Calculated properties

Calculations on Pd2Pt3Au [C2/m] with DFT (r2SCAN) yield a unit cell volume of 372.0 Å³, a number of atoms in the cell of 24 and a volume per atom of 15.50 Å³. Calculations on Ag2HgSnSe3S [P1] with r2SCAN+rVV10 yield a unit cell volume of 209.8 Å³ and a number of formula units Z of 1. With r2SCAN+D3(BJ)-ATM+SOC, we obtain for LaPtIn3 [I4mm] a volume of the conventional unit cell (10 atoms) of 245.1 Å³. With DFT (r2SCAN), we obtain for Y2NiPt4Si3 [P-4m2] a volume of the conventional unit cell of 170.2 Å³ and a number of formula units Z of 1. With DFT (r2SCAN), we obtain for CaPt3 [Pm-3m] a conventional cell volume (Z = 1) of 67.24 Å³. Calculations on NaRhO2 [Fd-3m] with DFT (PBE) yield a unit cell volume (64 atoms) of 710.8 Å³. With DFT (r2SCAN), we obtain for CsNa5As2 [Immm] a unit cell volume of 528.9 Å³ and a number of formula units Z of 2. With DFT-LDA, we obtain for Au4Cu5Sn3 [P3m1] a unit-cell volume (Z = 1) of 190.2 Å³. Calculations on Al4P2AsSb [R3m] with DFT (PBEsol) yield a conventional cell volume (hexagonal axes) of 552.9 Å³ and a number of atoms in the cell of 24. With r2SCAN+rVV10, we obtain for Sb4B19O2N17Br5F [P1] a unit cell volume of 676.3 Å³ and a number of atoms in the cell of 48. With DFT (r2SCAN), we obtain for CaAl2S4 [Fddd] a cell volume of 4908 Å³ and a number of atoms in the cell of 224. With optB88-vdW, we obtain for CaLuScTe2Se2 [P2/m] a cell volume V of 204.1 Å³, a number of atoms in the cell of 7 and a volume per atom of 29.16 Å³. With hybrid DFT (HSE06), we obtain for Li5NI2 [Immm] a unit cell volume (Z = 2) of 322.7 Å³. With DFT (r2SCAN), we obtain for Li15Ni2Co15C64O64 [R3m] a volume of the unit cell (hexagonal axes, 480 atoms) of 8213 Å³. With GFN1-xTB (tight binding), we obtain for cubic BN a cell volume V (Z = 4) of 47.12 Å³. With HSEsol, we obtain for Ir2CoPdSi2 [P3m1] (remark: doubtful) a unit cell volume (Z = 2) of 156.3 Å³. Calculations on Cd3HgMn2Te6 [P3m1] with DFT (r2SCAN) (remark: not the ground state) yield a unit cell volume of 410.4 Å³ and a number of formula units Z of 1. With r2SCAN+U, we obtain for Mg30ZnFeO32 [P4/mmm] a unit cell volume of 597.8 Å³ and a number of atoms in the cell of 64. Calculations on cubic vacancy-ordered double perovskite Rb2SnI6 with DFT (r2SCAN) yield a volume of the conventional unit cell (Z = 4) of 1602 Å³. Calculations on Pb6O4(BO3)(NO3) [Pmmn] with r2SCAN+rVV10 yield a unit-cell volume (Z = 2) of 604.4 Å³ and a volume per atom of 16.79 Å³. With DFT (PBEsol), we obtain for In2S [P-3m1] a cell volume V of 163.9 Å³ and a number of formula units Z of 2. Calculations on ZrTiSe3Te [P21/m] with rev-vdW-DF2 yield a unit-cell volume of 292.8 Å³ and a number of atoms in the cell of 12. With r2SCAN+rVV10, we obtain for 1T-NbSe2 [P-3m1] a volume of the unit cell (Z = 1) of 66.09 Å³. With r2SCAN+rVV10, we obtain for AgHg2InSe4 [I-42m] a cell volume V (16 atoms) of 452.6 Å³.